Calculations on holes in Ba2LaTaO6 (C2/m) with HSE06 + SOC yield a Seebeck coefficient at 600 K and a carrier concentration of 1e+18 cm⁻³ of 828 μV/K, a Seebeck coefficient at 600 K and a carrier concentration of 1e+19 cm⁻³ of 629 μV/K, a Seebeck coefficient at 600 K and a carrier concentration of 1e+20 cm⁻³ of 431 μV/K and a Seebeck coefficient at 600 K and a carrier concentration of 1e+21 cm⁻³ of 235 μV/K.
With r2SCAN + SOC, we obtain for p-type transport in GaCd2AgO4 (I-42m) (remark: The undoped crystal's own electrons and holes change the coefficient by 10 μV/K or more up to 10²⁰ per cm³ at 300 K, up to 10²¹ at 600 K and up to 10²¹ at 900 K, and the second set's often at heavier doping and lower temperature too. Those values, of which some even have their sign reversed, hang on the overlap, and on giving electrons and holes the same relaxation time. r2SCAN can close a real gap. HSE06 gives these bands a gap of 1.07 eV) a Seebeck coefficient at 600 K and a carrier concentration of 1e+18 cm⁻³ of -57 μV/K, a Seebeck coefficient at 600 K and a carrier concentration of 1e+19 cm⁻³ of -52 μV/K, a Seebeck coefficient at 600 K and a carrier concentration of 1e+20 cm⁻³ of 15 μV/K and a Seebeck coefficient at 600 K and a carrier concentration of 1e+21 cm⁻³ of 186 μV/K.
With HSE06 + SOC, we obtain for electrons in In4Se3 (Pnnm) a Seebeck coefficient at 600 K and a carrier concentration of 1e+18 cm⁻³ of -372 μV/K, a Seebeck coefficient at 600 K and a carrier concentration of 1e+19 cm⁻³ of -189 μV/K and a Seebeck coefficient at 600 K and a carrier concentration of 1e+20 cm⁻³ of -90 μV/K.
With hybrid DFT (HSE06), we obtain for p-type transport in MgAgAs-type SnAuTm a Seebeck coefficient at 600 K and a carrier concentration of 1e+18 cm⁻³ of 16 μV/K, a Seebeck coefficient at 600 K and a carrier concentration of 1e+19 cm⁻³ of 101 μV/K, a Seebeck coefficient at 600 K and a carrier concentration of 1e+20 cm⁻³ of 178 μV/K and a Seebeck coefficient at 600 K and a carrier concentration of 1e+21 cm⁻³ of 54 μV/K.
Calculations on electrons in C5H5Cs (Pnma) with HSE06 + SOC yield a Seebeck coefficient at 600 K and a carrier concentration of 1e+18 cm⁻³ of -686 μV/K, a Seebeck coefficient at 600 K and a carrier concentration of 1e+19 cm⁻³ of -488 μV/K, a Seebeck coefficient at 600 K and a carrier concentration of 1e+20 cm⁻³ of -293 μV/K and a Seebeck coefficient at 600 K and a carrier concentration of 1e+21 cm⁻³ of -118 μV/K.
Calculations on p-type transport in BiSrO3 (R-3c) with r2SCAN + SOC (remark: The undoped crystal's own electrons and holes change the coefficient by 10 μV/K or more up to 10²¹ per cm³ at 300 K, up to 10²¹ at 600 K and up to 10²¹ at 900 K, and the second set's often at heavier doping and lower temperature too. Those values hang on the overlap, and on giving electrons and holes the same relaxation time. r2SCAN can close a real gap. HSE06 gives these bands no gap) yield a Seebeck coefficient at 600 K and a carrier concentration of 1e+18 cm⁻³ of 7 μV/K, a Seebeck coefficient at 600 K and a carrier concentration of 1e+19 cm⁻³ of 7 μV/K, a Seebeck coefficient at 600 K and a carrier concentration of 1e+20 cm⁻³ of 7 μV/K and a Seebeck coefficient at 600 K and a carrier concentration of 1e+21 cm⁻³ of 5 μV/K.
With HSE06 + SOC, we obtain for conduction-band electrons in NbLa2KO6 (C2/m) a Seebeck coefficient at 600 K and a carrier concentration of 1e+18 cm⁻³ of -693 μV/K, a Seebeck coefficient at 600 K and a carrier concentration of 1e+19 cm⁻³ of -494 μV/K, a Seebeck coefficient at 600 K and a carrier concentration of 1e+20 cm⁻³ of -297 μV/K and a Seebeck coefficient at 600 K and a carrier concentration of 1e+21 cm⁻³ of -106 μV/K.
Calculations on electrons in Cu2HfS3 (P21/m) with r2SCAN + SOC (remark: The undoped crystal's own electrons and holes change the coefficient by 10 μV/K or more up to 10¹⁸ per cm³ at 600 K and up to 10¹⁹ at 900 K, and the second set's often at heavier doping and lower temperature too. Those values hang on the gap, and on giving electrons and holes the same relaxation time. r2SCAN usually makes a gap too narrow) yield a Seebeck coefficient at 600 K and a carrier concentration of 1e+18 cm⁻³ of -618 μV/K, a Seebeck coefficient at 600 K and a carrier concentration of 1e+19 cm⁻³ of -473 μV/K, a Seebeck coefficient at 600 K and a carrier concentration of 1e+20 cm⁻³ of -275 μV/K and a Seebeck coefficient at 600 K and a carrier concentration of 1e+21 cm⁻³ of -74 μV/K.